Simulation summary

At the r2SCAN meta-GGA level, TaPt9Sn2 (space group P4/mmm) shows a spectral reflectance R(λ) at 450 nm of 59 %, a spectral reflectance R(λ) at 550 nm of 60 %, a spectral reflectance R(λ) at 633 nm of 57 % and a spectral reflectance R(λ) at 650 nm of 57 %.
According to r2SCAN meta-GGA, Ti2NbRh5 (space group Pbam) has a spectral reflectance R(λ) at 450 nm of 57 %, a spectral reflectance R(λ) at 550 nm of 56 %, a spectral reflectance R(λ) at 633 nm of 57 % and a spectral reflectance R(λ) at 650 nm of 57 %.
At the r2SCAN meta-GGA level, CeSmN2 (space group R-3m, #166) shows a spectral reflectance R(λ) at 450 nm of 24 %, a spectral reflectance R(λ) at 550 nm of 24 %, a spectral reflectance R(λ) at 633 nm of 33 % and a spectral reflectance R(λ) at 650 nm of 32 %.
At the r2SCAN+rVV10 level, Ca4SbAs2 (space group I-42d, #122) shows a spectral reflectance R(λ) at 450 nm of 37 %, a spectral reflectance R(λ) at 550 nm of 27 %, a spectral reflectance R(λ) at 633 nm of 18 % and a spectral reflectance R(λ) at 650 nm of 17 %.
At the r2SCAN meta-GGA level, Sr2Pt3Sn (space group R-3m, #166) shows a spectral reflectance R(λ) at 450 nm of 53 %, a spectral reflectance R(λ) at 550 nm of 61 %, a spectral reflectance R(λ) at 633 nm of 65 % and a spectral reflectance R(λ) at 650 nm of 66 %.
At the r2SCAN meta-GGA level, Nb14RhZn (space group Cmmm) shows a spectral reflectance R(λ) at 450 nm of 55 %, a spectral reflectance R(λ) at 550 nm of 63 %, a spectral reflectance R(λ) at 633 nm of 66 % and a spectral reflectance R(λ) at 650 nm of 66 %.
According to r2SCAN meta-GGA, ScMgZr2C (space group P4/mmm) has a spectral reflectance R(λ) at 450 nm of 46 %, a spectral reflectance R(λ) at 550 nm of 49 %, a spectral reflectance R(λ) at 633 nm of 44 % and a spectral reflectance R(λ) at 650 nm of 44 %.
According to r2SCAN meta-GGA, MoNi4Rh (space group F-43m, #216) has a spectral reflectance R(λ) at 450 nm of 64 %, a spectral reflectance R(λ) at 550 nm of 73 %, a spectral reflectance R(λ) at 633 nm of 74 % and a spectral reflectance R(λ) at 650 nm of 73 %.
At the r2SCAN meta-GGA level, PdAuZnIn (space group F-43m, #216) shows a spectral reflectance R(λ) at 450 nm of 48 %, a spectral reflectance R(λ) at 550 nm of 44 %, a spectral reflectance R(λ) at 633 nm of 62 % and a spectral reflectance R(λ) at 650 nm of 76 %.
At the r2SCAN meta-GGA level, Hf2Pd8P (space group Immm, #71) shows a spectral reflectance R(λ) at 450 nm of 50 %, a spectral reflectance R(λ) at 550 nm of 48 %, a spectral reflectance R(λ) at 633 nm of 45 % and a spectral reflectance R(λ) at 650 nm of 45 %.
According to r2SCAN meta-GGA, Y3Ru2 (space group P63/m, #176) has a spectral reflectance R(λ) at 450 nm of 57 %, a spectral reflectance R(λ) at 550 nm of 54 %, a spectral reflectance R(λ) at 633 nm of 57 % and a spectral reflectance R(λ) at 650 nm of 57 %.